When cobalt mercury thiocyanate (I-4) is calculated with DFT (r2SCAN), the elastic constant (C16) is -0.7 GPa.
We ran r2SCAN+rVV10 on NdSBr (P21/c) and found that its elastic constant (C46) is 0.3 GPa.
We ran DFT (r2SCAN) on CaZnGe (calcium zinc germanide) (P63/mmc) and found that its elastic constant (C11) is 159 GPa, its elastic constant (C12) is 31.8 GPa, its elastic constant (C13) is 24.7 GPa, its elastic constant (C33) is 69.5 GPa and its elastic constant (C44) is 38.4 GPa.
We ran r2SCAN+rVV10 on Ag2HgSnS4 (silver mercury tin sulfide) (Pmn21) and found that its elastic constant (C11) is 73.4 GPa, its elastic constant (C12) is 48.8 GPa, its elastic constant (C13) is 44.1 GPa, its elastic constant (C22) is 75.0 GPa, its elastic constant (C23) is 51.5 GPa and its elastic constant (C33) is 95.3 GPa.
When Mn2P3O10 (P-1) is calculated with r2SCAN+U, the elastic constant (C24) is 1.3 GPa, the elastic constant (C25) is 1.9 GPa, the elastic constant (C26) is 17.1 GPa, the elastic constant (C34) is 16.3 GPa, the elastic constant (C35) is 10.0 GPa and the elastic constant (C36) is 16.6 GPa.
When BaSnS2 (barium tin sulfide) (P21/c) is calculated with r2SCAN+rVV10, the elastic constant (C11) is 79.1 GPa, the elastic constant (C12) is 17.4 GPa, the elastic constant (C13) is 22.2 GPa, the elastic constant (C22) is 52.8 GPa, the elastic constant (C23) is 12.5 GPa and the elastic constant (C33) is 80.0 GPa.
When MgRu2Sn2 (P4/mbm) is calculated with DFT (r2SCAN), the elastic constant (C11) is 192 GPa, the elastic constant (C12) is 147 GPa, the elastic constant (C13) is 99.4 GPa, the elastic constant (C33) is 243 GPa, the elastic constant (C44) is 73.0 GPa and the elastic constant (C66) is 41.3 GPa.
When Ti5MoMn6 (Immm) is calculated with DFT (r2SCAN), the elastic constant (C11) is 210 GPa, the elastic constant (C12) is 76.0 GPa, the elastic constant (C13) is 133 GPa, the elastic constant (C22) is 269 GPa, the elastic constant (C23) is 71.7 GPa and the elastic constant (C33) is 208 GPa.
We ran r2SCAN+U on FeSc2TiO6 (iron scandium titanium oxide) (P1) and found that its elastic constant (C11) is 312 GPa, its elastic constant (C12) is 167 GPa, its elastic constant (C13) is 122 GPa, its elastic constant (C22) is 295 GPa, its elastic constant (C23) is 114 GPa and its elastic constant (C33) is 246 GPa.
When La3Cu2Al3 (Cmcm) is calculated with DFT (r2SCAN), the elastic constant (C44) is 12.5 GPa, the elastic constant (C55) is 41.5 GPa and the elastic constant (C66) is 25.2 GPa.
When GaNbO4 (P2/c) is calculated with DFT (r2SCAN), the elastic constant (C44) is 78.8 GPa, the elastic constant (C55) is 112 GPa, the elastic constant (C66) is 58.8 GPa, the elastic constant (C15) is -11.5 GPa, the elastic constant (C25) is -34.2 GPa and the elastic constant (C35) is -24.4 GPa.
When HgCdS2 (Pna21) is calculated with r2SCAN+rVV10 and r2SCAN, the elastic constant (C44) is 12.4 GPa, the elastic constant (C55) is 12.2 GPa and the elastic constant (C66) is 13.6 GPa.